DFT results

Compound  Space group  Theory  Remark  Bulk over shear modulus  Longitudinal sound speed [km/s]  Transverse sound speed [km/s]  Mean sound speed [km/s]  Debye temperature [K]  Minimum lattice thermal conductivity [W/(m K)]
BaYAgTe₂S  Cmcm, orthorhombic  r2SCAN+rVV10  -  1.69  3.79  2.18  2.42  235  0.48
NiPt₃Ge₄  Pm, monoclinic  r2SCAN  metallic, and in good metals electrons carry most of the heat  2.45  4.42  2.27  2.54  302  0.80
K3LaSb2O6  P-3m1  r2SCAN  -  1.84  4.07  2.28  2.54  279  0.65
ScMn₆P₄  P-6m2, hexagonal  r2SCAN  metallic, and in good metals electrons carry most of the heat  1.30  6.46  3.98  4.39  556  1.5
La₂SeSF₂  P4mm, tetragonal  r2SCAN  -  2.17  5.03  2.69  3.00  330  0.79
Na₄FeO₄ (sodium ferrate(IV))  P-1, triclinic  r2SCAN+U  -  1.92  5.77  3.20  3.56  448  1.2
La₃Au₂Si₄  C2/m, monoclinic  r2SCAN  metallic, and in good metals electrons carry most of the heat  1.67  4.79  2.77  3.07  322  0.71
AgNbS3  Cmcm  r2SCAN  -  2.45  5.09  2.62  2.93  329  0.82